Computed values

## C16H20Br4CdN6O8 (space group P-1, triclinic)
r2SCAN+rVV10 results
K/G: 2.27
longitudinal sound velocity: 3.82 km/s
transverse elastic wave velocity vt: 2.01 km/s
Debye sound velocity vD: 2.25 km/s
θD: 301 K
minimal lattice thermal conductivity (k_min): 0.88 W/(m·K)

## ordered K3AuI0.5Br1.5 (space group C2, monoclinic)
PET-MAD-S 1.6+D3(BJ) (machine-learned potential) results
arithmetic mean of the Voigt and Reuss shear moduli: 8.04 GPa
Hill-averaged Young's modulus: 20.39 GPa
isotropic Poisson ratio (VRH): 0.268
polycrystalline longitudinal sound velocity: 2.590 km/s
S-wave velocity of the polycrystalline material: 1.459 km/s
Debye characteristic temperature from elastic data: 145.7 K

## Ca2Al2Se5 (space group P-3m1)
r2SCAN+rVV10 shifted to the HSE06 gap results
refractive index perpendicular to the c axis at 589 nm: 2.41
refractive index for 589 nm light polarised parallel to the c-axis: 2.48

## LiSr2CuAs2 (space group P-6m2)
PET-MAD-S 1.6 (machine-learned potential) results
lowest optical phonon frequency at Γ (imaginary shown as negative): 90.74 1/cm
average κL at 300 K: 3.679 W/(m·K)
phonon thermal conductivity κph in the plane normal to c at 300 K: 3.894 W/(m·K)
κL,c(300 K): 3.250 W/(m·K)
average κL at 300 K (isotopically pure): 3.722 W/(m·K)

## CeOsSi (space group P4/nmm, tetragonal)
DFT-r2SCAN results
Ce root mean square displacement (1D RMSD) at 0 K: 0.035 Å
Os root mean square displacement (1D RMSD) at 0 K: 0.029 Å
Si root mean square displacement (1D RMSD) at 0 K: 0.046 Å

## Cu5Ga (space group Cmmm, orthorhombic), +1% (001) biaxial strain
PET-OMat-S (machine-learned potential) results
lowest optical phonon frequency at Γ (imaginary shown as negative): 122.7 1/cm

## Y3BiO7 (space group Cmcm, orthorhombic)
GW (G0W0@r2SCAN) results
calculated energy band gap: 3.34 eV

## ordered Rb0.5Na0.5TlI2 (space group P2/m, monoclinic)
r2SCAN+rVV10 shifted to the HSE06 gap results
refractive index at 589 nm for light polarized along b: 2.13
index of refraction at 589 nm along a principal axis tilted 11° from a: 2.14
n at 589 nm along the indicatrix axis 30° from the crystallographic c axis: 2.15

## ordered Mg0.25Zn0.75Se (space group P-43m, cubic)
DFT-PBEsol results
remark: without LO-TO splitting
highest phonon wavenumber at q = 0 (without LO–TO splitting): 299 1/cm

## CrAl8 (space group I4/mmm)
DFT-r2SCAN results
average volume per atom: 15.6 A^3/atom

## L21 NbRu2Al, +1.6% axial strain in the [001] direction
rMS-RPBEl results
electronic density of states near the Fermi level (within about 0.2 eV): 0.052 states/eV per atom
E(ε) − E(0): 3.811 meV/atom
applied uniaxial stress (σ > 0 for tension): 5.412 GPa

## Na2TlTiCl6 (space group P1, triclinic)
r2SCAN+U+rVV10 results
formation energy from the elements: -1.80 eV/atom

## a-Hf0.69Al0.18Ti0.13O1.91
r2SCAN+rVV10 results
remark: a learned potential made the glass; this method failed its lab check; its conductivities tend to be low
thermal conductivity at 600 K from Allen-Feldman theory: 1.04 W/(m·K)

## orpiment (As2S3), at 600 kelvin
r2SCAN+rVV10 results
phonon frequency at which cumulative κ_lat reaches 50% of the total: 47 1/cm
phonon frequency at which cumulative κ_lat reaches 90% of the total: 100 1/cm

## SrIrCl6 (space group C2/c, monoclinic)
r2SCAN+rVV10 results
lattice vibrational free energy at 50 K: 32 meV/atom
lattice vibrational free energy at 100 K: 27 meV/atom
lattice vibrational free energy at 200 K: 6 meV/atom
lattice vibrational free energy at 298 K: -25 meV/atom
lattice vibrational free energy at 600 K: -163 meV/atom
lattice vibrational free energy at 1000 K: -405 meV/atom

## La2Pt2Zn (space group P4/mbm, tetragonal)
DFT-r2SCAN results
electron occupation of the 3d subshell per zinc atom: 10
occupied Zn 3d band centre relative to EF: -7.14 eV

## Mg5In3 (space group Fmmm), (001) surface, ending in half a plane of MgIn over 2 Mg
DFT-r2SCAN results
E_vac − EF: 3.69 eV

## orthorhombic AgAlO2, interstitial H atom, in equilibrium with the host's decomposition products
r2SCAN with HSE06 band edges results
midgap formation energy: 1.03 eV

## Ba2Cu2CoO2S2 (space group I4/mmm, tetragonal)
DFT-r2SCAN results
remark: without LO-TO splitting
highest phonon wavenumber at q = 0 (without LO–TO splitting): 470 1/cm

## Y6Ru2Bi (space group Immm)
DFT-r2SCAN results
saturation magnetization: 0.020 T
spin polarization ratio at the Fermi level: -8 %

## SrPbZn2O2S2 (space group P3m1, trigonal), -1.2% axial strain in the [11-20] direction
DD-r2SCANH results
calculated energy band gap: 3.77 eV

## Sc3Ir2Zn (space group P4/mmm, tetragonal)
DFT-r2SCAN results
calculated energy band gap: 0.00 eV

## Zn(N3)2 (space group C2, monoclinic), (2 0 -1) slab, outermost layer half a layer of N, subsurface N, from the bulk band edges
DFT-HSE06 results
E_vac − E_CBM: 2.46 eV

## Sc3Zr3MnTe2 (space group P-62m, hexagonal)
DFT-r2SCAN results
ε″ (interband, 0.5 eV): 43
ε″ (interband, 0.75 eV): 36
ε″ (interband, 1 eV): 37
ε″ (interband, 1.25 eV): 27
ε″ (interband, 1.5 eV): 25
ε″ (interband, 2 eV): 16